Crystal; Symmetry; Theory; Remark; Result
PtThH₆; P6̄, hexagonal; r²SCAN; -; total magnetic moment per formula unit 0.00 μB
Os₄TaHfSc₂; R3̄m, rhombohedral; r²SCAN; -; total spin moment 0.00 μB/formula unit
W₃Lu₂O₁₂; Pbcn, orthorhombic; HSE; -; net moment 0.00 μB/formula unit
Mn4Al3Si; P4/mmm; PBEsol+SOC; another spin order may be lower; magnetic moment 6.05 μB/formula unit